Simulation summary

With r2SCAN meta-GGA, we obtain for Ni$_6$Be$_5$Zn$_3$ (P4/mmm, tetragonal) a magnetic moment per formula unit of 0.00 μB.
Calculations on V$_4$CrCo (P4/mmm, tetragonal) with r2SCAN meta-GGA yield a magnetic moment per formula unit of 0.68 μB.
With r2SCAN+U, we obtain for Ni$_2$InSbO$_6$ (R3, rhombohedral) a total magnetic moment of 0.00 μB/formula unit.
With r2SCAN+rVV10, we obtain for LiCu$_2$ZnTe$_4$ (I$\bar{4}$2m, tetragonal) a net moment m per formula unit of 0.00 μ_B.
With rev-vdW-DF2, we obtain for Hf$_2$NCl$_2$ (R$\bar{3}$m, rhombohedral) a net moment of 0.00 μB/formula unit.
Calculations on 3R-MoS2 (R3m) with HSE06+D3 yield a total magnetization of 0.00 μB per formula unit.
Calculations on Ta4C2PO2 (P63/mmc) with r2SCAN+rVV10 yield a total magnetic moment of 0.00 μB/formula unit.
Calculations on SrCuBSe3 (P21) with HSE06 hybrid DFT yield a total magnetic moment of 0.00 μB per formula unit.
Calculations on Ca$_2$RuCu$_3$O$_6$ (C2/m, monoclinic) with r2SCAN meta-GGA (remark: another spin order may be lower) yield a total magnetic moment per formula unit of 3.00 μB.
Calculations on La$_2$Ni$_3$RhP$_4$ (P$\bar{4}$m2, tetragonal) with r2SCAN meta-GGA yield a magnetic moment per formula unit of 1.24 μB.
With r2SCAN meta-GGA, we obtain for CrVO4 (Cmmm) a magnetic moment of 3.0 μB/formula unit.
Calculations on MoCuAl2 (P4/mmm) with TM yield a magnetic moment per formula unit of 0.47 μB.